Simulation summary

Cr1 F6 Zn1 in R3̄, -1.2% uniaxial deformation along [0001] by r²SCAN => volume 11.9 Å³/atom
H4 Np2 S1 in R3̄m by r²SCAN => electron mass (in the ab plane) 0.81 m_e, electron mass (along c) 1.1 m_e
Au1 Pt2 Sr5 in I4/mcm by r²SCAN => states at the Fermi level 0.58 per eV per atom
calcium ferrite-type SrSc₂O₄ by HSE06 => calculated least direct gap 5.15 eV
chalcopyrite ZnGeSb₂(102) slab by GGA-PBEsol => surface energy 0.61 J/m2
C1 Ga2 Re2 Y1 in P4/mmm, keeping the YMn₂Ga₂C lattice by SCAN+rVV10 => density of states within about 0.2 eV of the Fermi level 0.413 states/eV per atom
Cr1 S4 Sc1 Zn1 in Imma by r²SCAN => formation energy -1.43 eV/atom
Ag1 Cr3 O8 in C2/m by r2SCAN+U => volume 13.3 Å³/atom
Ag1 F8 Li2 Rh1 in Cmmm by r2SCAN shifted to the HSE06 gap => refractive index at 589 nm (along a) 2.38, refractive index at 589 nm (along b) 1.83, refractive index at 589 nm (along c) 2.04
film of L12 VIr₃(111) on hcp Os(0001) by r2SCAN+rVV10 => work of separation 6.61 J/m², shortest distance across 2.66 Å, contact potential -0.03 eV
Cu3MgFe8O16 in P-4m2 by r2SCAN+U => shear modulus 69 GPa, Young's modulus 182 GPa
TlNpCl5 in C2/c by r2SCAN+U => electrons per atom (filled shells, Cl 3p) 5.3, band centre from the valence band top (filled shells, Cl 3p) -1.75 eV
Na3Tl3CaCl8 in R-3m by r2SCAN+rVV10 => field gradient Vzz (Ca) 0.50 ×10²¹ V/m², field gradient's asymmetry (Ca) 0.00, quadrupole coupling size (Ca) 0.490 MHz, highest NQR line (Ca) 0.105 MHz
Nb2 Rh1 V3 in P6₃/mmc by r²SCAN => reflectance (450 nm) 59 %, reflectance (550 nm) 62 %, reflectance (633 nm) 61 %, reflectance (650 nm) 61 %
P1 Pt5 V1 in P4/mmm by r²SCAN => mean Bader basin volume (V) 9.4 Å³, mean Bader basin volume (Pt) 17.1 Å³, mean Bader basin volume (P) 10.9 Å³
C6 Fe2 La3 in P2₁/m by r²SCAN => elastic constant (C11) 184 GPa, elastic constant (C12) 44.5 GPa, elastic constant (C13) 79.4 GPa, elastic constant (C22) 219 GPa, elastic constant (C23) 33.3 GPa, elastic constant (C33) 111 GPa
CaSn2O5 in C2/c by r²SCAN => hole mass (harmonic mean over directions) 2.235 m_e
elpasolite K₂NaFeF₆ by r2SCAN+U shifted to the HSE06 gap => refractive index at long wavelengths 1.45, electronic permittivity 2.10, refractive index at 589 nm 1.46, Abbe number 62, onset of direct absorption at 1 per μm 6.37 eV, calculated onset above band gap 1.07 eV
As4 Pd4 Ti2 Zr1 in Pm by r²SCAN => electrons per atom (filled shells, Zr 4d) 3.1, band centre from the Fermi level (filled shells, Zr 4d) -2.99 eV, electrons per atom (filled shells, Ti 3d) 2.8, band centre from the Fermi level (filled shells, Ti 3d) -2.17 eV, electrons per atom (filled shells, Pd 4d) 9.2, band centre from the Fermi level (filled shells, Pd 4d) -3.74 eV
Cl8 Li2 Np1 Sc1 in P2/m by r2SCAN+rVV10 => energy above hull 72 meV/atom, cohesive energy 4.22 eV/atom, density 3.36 g/cm³, formation energy with spin-orbit coupling -2.294 eV/atom
Dy2 Na3 Sb1 Te6 in C2/m by r2SCAN+rVV10 shifted to the HSE06 gap => refractive index at 589 nm (perpendicular to the ab plane) 3.18, refractive index at 589 nm (along b) 3.74, refractive index at 589 nm (along a) 3.77
Al1 Co3 Ge2 in P6/mmm by GGA-PBEsol => bulk modulus 174 GPa
Cs2 Fe2 K4 O5 in C2/m by r2SCAN+U => shear modulus 13.4 GPa, Young's modulus 35.9 GPa, Poisson ratio 0.34, density 3.70 g/cm³, hydrostatic bulk modulus 36.4 GPa, universal anisotropy index 2.5
Ag4 Cd1 S7 Si2 in Cc, Al at the Si position (Al(Si)), at (0.35, 0.33, 0.79) on Wyckoff site 4a, growth optimized to form this defect by r2SCAN with HSE06 band edges => formation energy with Fermi level in mid gap -0.04 eV
largely disordered CdPt in contact with a-ZrO₂, interfacial oxygen 4.5 nm⁻² by r2SCAN with HSE06 band edges (remark: a learned potential made the glass; doubtful) => hole barrier 2.56 eV
Co1 F9 Ga2 in C2/m by r2SCAN+U => bulk over shear modulus 2.03, longitudinal sound speed 6.97 km/s, transverse sound speed 3.80 km/s, mean sound speed 4.24 km/s, Debye temperature 531 K, minimum lattice thermal conductivity 1.4 W/(m K)
F6 Li1 Pb1 Rb2 in R3̄m by r²SCAN => electrons per atom (filled shells, F 2p) 5.7, band centre from the valence band top (filled shells, F 2p) -3.02 eV
Al in R3̄m by GGA-PBEsol => lowest optical phonon at the zone centre (negative if imaginary) -53.73 cm⁻¹
Ca1 Ga3 Zn1 in I4mm by r²SCAN => states at the Fermi level 0.18 per eV per atom
TlPbUCl6 in P-31c by r2SCAN+U => field gradient Vzz (Tl) 1.42 ×10²¹ V/m², field gradient's asymmetry (Tl) 0.00, field gradient Vzz (Pb) 4.25 ×10²¹ V/m², field gradient's asymmetry (Pb) 0.00, field gradient Vzz (Cl) -4.79 ×10²¹ V/m², field gradient's asymmetry (Cl) 0.51
Al2 Ga9 Sr3 in Immm by r²SCAN => width of hyperbolic range 0.00 eV, mean interband ε2 from 800 to 2500 nm 36
As7 Mg6 Ni16 in Fm3̄m by r²SCAN => shear modulus 60.8 GPa, Young's modulus 161 GPa, Poisson ratio 0.32, density 7.16 g/cm³, hydrostatic bulk modulus 151 GPa, universal anisotropy index 0.00